{"compound": "MnIr3", "space_group": "#194", "method": "GGA-PBEsol", "remark": "not the ground state", "net moment per formula unit [μB]": 1.56}
{"compound": "ScHfNb2C4", "space_group": "R-3m", "method": "r²SCAN", "magnetic moment [μB/formula unit]": 0.00}
{"compound": "Hf4RhNi", "space_group": "#216", "method": "GGA-PBE", "M_tot [μB per formula unit]": 0.00}
{"compound": "K2SrCr3H12", "space_group": "R-3m", "method": "r²SCAN", "magnetic moment [μB/formula unit]": 0.00}
{"compound": "Sr2Co2O5", "space_group": "Ima2", "method": "PBE+D3", "net moment [μB/formula unit]": 1.16}
{"compound": "Li5Ca", "space_group": "#191", "method": "r²SCAN", "magnetic moment [μB/formula unit]": 0.00}
{"compound": "RhCo2Ni", "space_group": "#123", "method": "r²SCAN", "remark": "another spin order may be lower", "magnetic moment [μB/formula unit]": 5.48}
{"compound": "MgEu2CdP3", "space_group": "#12", "method": "PBE+U", "remark": "another spin order may be lower", "net moment [μB/formula unit]": 14.0}